At the DFT-r2SCAN level, TlSbO3 (Fd-3m, no. 227) shows a total magnetic moment per formula unit of 0.00 μB. According to DFT-r2SCAN, KYCu2P2 (P-3m1, no. 164) has a net moment per formula unit of 0.00 μB. At the DFT-HSE06 level, HfRuVSi2 (I-4m2, no. 119) (remark: another spin order may be lower) shows a total magnetic moment of 1.79 μB/formula unit. At the DFT-r2SCAN level, Cr2FeRh9 (P4/mmm, no. 123) shows a magnetic moment per formula unit of 0.17 μB.